Computed values

Calculations on triclinic C10H10O4S2 in P-1, #2 (under an applied pressure of 8 GPa) with HSE06+D3 yield an electron effective mass of 1.14 electron masses.
With r2SCAN+rVV10 with HSE06 band edges, we obtain for tetragonal copper zinc germanium sulfide (110) on a cubic potassium sulfide (110) substrate a valence offset (film less substrate) of 0.341 eV and a conduction offset (film less substrate) of -1.35 eV.
With HSE, we obtain for a complex of F at the C position and a C-on-Si antisite defect in 4H-carborundum a transition level above valence band (+3/+2) of 0.89 eV, a transition level below conduction band (+3/+2) of 2.25 eV, a transition level above valence band (+2/+1) of 1.77 eV, a transition level below conduction band (+2/+1) of 1.37 eV, a transition level above valence band (+1/0) of 1.97 eV and a transition level below conduction band (+1/0) of 1.17 eV.
Calculations on monoclinic Br12Cd5Mn in C2/m, #12 with r2SCAN+U+rVV10 yield an energy above hull of 1 meV/atom and a density of 5.11 g/cm³.
Calculations on trigonal Fe5Si in P-3m1, #164 with r²SCAN yield a log moment slope with log volume of 0.80.
Calculations on rhombohedral LuNaO6P2 in R3, #146 with r2SCAN+D3(BJ)-ATM yield a formation energy of -2.47 eV per atom.
Calculations on trigonal Cl6RuTlZn in P312, #149 with r2SCAN+rVV10 yield a magnetic moment of 0.00 μB per atom.
Calculations on I4/mcm Ta5Si3(110) on Pm-3m RbCaF3(110) with r2SCAN+rVV10 (remark: this method failed a lab check: work of separation) yield a work of separation of 1.50 J/m².
Calculations on cubic EuNi2 in Fd-3m, #227 with r²SCAN yield a mean Bader basin volume (Eu) of 17.1 Å³ and a mean Bader basin volume (Ni) of 14.9 Å³.
Calculations on rhombohedral C2HfTi in R-3m, #166 with r²SCAN yield a mean Bader basin volume (Hf) of 10.8 Å³, a mean Bader basin volume (Ti) of 8.1 Å³ and a mean Bader basin volume (C) of 13.2 Å³.
With r2SCAN+rVV10, we obtain for monoclinic Cr2PaSe6 in C2/m, #12 a mean Bader charge (Cr) of 1.21 e, a mean Bader charge (Pa) of 2.13 e and a mean Bader charge (Se) of -0.76 e.
Calculations on monoclinic Ba3Ca2Ge2N6 in C2/c, #15 with r²SCAN yield an energy above hull of 0.0 meV/atom, a cohesive energy of 4.43 eV/atom and a density of 5.07 g/cm³.